Crystal; Space group; Case; Functional; Result
ordered Mg₀.₅Hg₀.₅S; R3̄m; -; PBEsol+D3(BJ); CBM effective mass 0.38 m_e
Co₆Ni₃Cu(010) slab; Amm2; 12.3 Å thick layer; HSEsol; calculated band-gap energy 0.00 eV
Sr₂YbReO₆(111) slab; Fm3̄m; terminated by half a layer of Yb, with SrO₃ beneath; r2SCAN; "site-projected magnetic moment of the outermost Yb atoms 0.29 μB; site-projected magnetic moment of the outermost Re atoms 0.51 μB"
Sn₂VI₆; C2/m; -; r²SCAN+U+rVV10; "calculated electronic band gap of a single layer 2.36 eV; calculated minimum spin-conserving direct band gap of the monolayer 2.44 eV; calculated single-layer band gap including spin-orbit interaction 2.24 eV"
Sc₃NiZn; Cmcm; -; r2SCAN; total magnetic moment per atom 0.00 μB/atom
BaNiTeO6; P312; -; r²SCAN+U; heat of formation -1.64 eV/atom
YRuIrGe₂; I4̄m2; -; r2SCAN; Fermi-level density of states g(E_F) in the presence of SOC 0.34 per eV per atom
C₄H₈CoO₇; P1̄; -; r²SCAN+U+rVV10; "electron occupation of the 2p subshell per oxygen atom 4.9; normalized first moment of the occupied O 2p projected density of states about the VBM -4.05 eV"